DFT results

1. rhombohedral BaAl₂O(BO₃)₂ (R32, #155), F-for-O substitution (F_{O}), Wyckoff site 3b, x = 0, y = 0, z = 0.5, growth conditions minimizing the defect formation energy: r2SCAN with HSE06 band edges defect formation enthalpy with the Fermi energy at midgap 0.27 eV
2. CuMg2AlSe4 (I-42m), Be on Al's site, in the growth that favours it most: r2SCAN with HSE06 band edges defect formation enthalpy with the Fermi energy at midgap 0.33 eV
3. α-SnSe (Pnma), N on Se's site, in the growth that favours it most: r2SCAN+rVV10 with HSE06 band edges defect formation enthalpy with the Fermi energy at midgap 2.12 eV
4. La2Cu2O2TeS (P4mm), F on S's site, in the growth that favours it most: r2SCAN with HSE06 band edges defect formation enthalpy with the Fermi energy at midgap 2.04 eV
5. rhombohedral Na₄CdU₃N₈ (R3̄m, #166), Mg-for-Na substitution (Mg_{Na}), Wyckoff position 3a at (0, 0, 0), chemical potentials set by the host's decomposition phases: r2SCAN with HSE06 band edges (remark: further charges may be stable) defect formation enthalpy with the Fermi energy at midgap 0.29 eV
6. sinoite (Si₂ON₂), Si vacancy (V_{Si}), growth conditions giving the lowest defect formation energy: r2SCAN with HSE06 band edges (remark: further charges may be stable) defect formation enthalpy with the Fermi energy at midgap 9.02 eV
7. orthorhombic SrBi₂Nb₂O₉, Pb-for-Bi substitution (Pb_{Bi}), growth conditions giving the lowest defect formation energy: r2SCAN with HSE06 band edges (remark: further charges may be stable) defect formation enthalpy with the Fermi energy at midgap 0.46 eV
8. WS2 (P-6m2), Fe on W's site, site 2h at 1/3 2/3 0.32, in the growth that favours it most: r2SCAN+rVV10 with HSE06 band edges (remark: further charges may be stable) defect formation enthalpy with the Fermi energy at midgap 2.15 eV
9. tetragonal SrCu₂O₂ (I4₁/amd, #141), Mg-for-Cu substitution (Mg_{Cu}), growth conditions giving the lowest defect formation energy: r2SCAN with HSE06 band edges (remark: further charges may be stable) defect formation enthalpy with the Fermi energy at midgap 2.48 eV
10. tetragonal La₂Ag₂O₂TeSe (P4mm, #99), F-for-Se substitution (F_{Se}), growth conditions giving the lowest defect formation energy: r2SCAN with HSE06 band edges defect formation enthalpy with the Fermi energy at midgap 2.19 eV
11. tellurite (TeO₂), Cl-for-O substitution (Cl_{O}), 8c position, (x, y, z) = (0.21, 0.08, 0.67), growth chemical potentials minimizing the defect's E_form: r2SCAN+rVV10 with HSE06 band edges defect formation enthalpy with the Fermi energy at midgap 1.14 eV
12. BeCdSn2As4 (I-4), Li on Be's site, in the growth that favours it most: r2SCAN+rVV10 with HSE06 band edges defect formation enthalpy with the Fermi energy at midgap 0.32 eV
13. orthorhombic BaCa₂(CO₃)₂F₂ (Cmcm, #63), K-for-Ba substitution (K_{Ba}), growth conditions giving the lowest defect formation energy: r2SCAN with HSE06 band edges (remark: further charges may be stable) defect formation enthalpy with the Fermi energy at midgap -0.68 eV
14. tetragonal Ba₂HfSe₂S₂ (I4/mmm, #139), Al-for-Hf substitution (Al_{Hf}), growth conditions giving the lowest defect formation energy: r2SCAN+rVV10 with HSE06 band edges (remark: further charges may be stable) defect formation enthalpy with the Fermi energy at midgap 0.85 eV
15. double perovskite Sr₂DyNbO₆, La-for-Sr substitution (La_{Sr}), growth conditions giving the lowest defect formation energy: r2SCAN with HSE06 band edges (remark: further charges may be stable) defect formation enthalpy with the Fermi energy at midgap -1.63 eV
16. cubic Cs₂GeCl₆ (Fm3̄m, #225), As-for-Ge substitution (As_{Ge}), growth conditions giving the lowest defect formation energy: r2SCAN+rVV10 with HSE06 band edges defect formation enthalpy with the Fermi energy at midgap 0.73 eV
17. chalcopyrite AgAlSe₂, Si-for-Al substitution (Si_{Al}), growth conditions giving the lowest defect formation energy: r2SCAN with HSE06 band edges defect formation enthalpy with the Fermi energy at midgap 0.54 eV
18. Al4C2SeS (I-4), Co on Al's site, in the growth that favours it most: r2SCAN with HSE06 band edges defect formation enthalpy with the Fermi energy at midgap 3.04 eV
19. orthorhombic CdGaON (Pca2₁, #29), Ga-on-Cd antisite defect (Ga_{Cd}), at the chemical potentials of the host's decomposition phases: r2SCAN with HSE06 band edges defect formation enthalpy with the Fermi energy at midgap -0.88 eV
20. tetragonal Li₄UO₅ (I4/m, #87), N-for-O substitution (N_{O}), Wyckoff site 2b, x = 0, y = 0, z = 0.5, growth conditions minimizing the defect formation energy: r2SCAN with HSE06 band edges defect formation enthalpy with the Fermi energy at midgap 3.02 eV
21. zinc-blende ZnSe, F-for-Se substitution (F_{Se}), growth conditions giving the lowest defect formation energy: r2SCAN with HSE06 band edges defect formation enthalpy with the Fermi energy at midgap 1.08 eV
22. triclinic K₂Zn(H₂P₂O₇)₂·2H₂O (P1̄, #2), interstitial K (Kᵢ), growth conditions giving the lowest defect formation energy: r2SCAN with HSE06 band edges defect formation enthalpy with the Fermi energy at midgap 1.99 eV
23. BaTb2S4 (Pnma), N on S's site, site 4c at 0.08 0.25 0.58, in the growth that favours it most: r2SCAN+rVV10 with HSE06 band edges (remark: further charges may be stable) defect formation enthalpy with the Fermi energy at midgap 1.70 eV
24. rhombohedral CdGaPS (R3m, #160), Mg-for-Ga substitution (Mg_{Ga}), growth conditions giving the lowest defect formation energy: r2SCAN with HSE06 band edges defect formation enthalpy with the Fermi energy at midgap 0.97 eV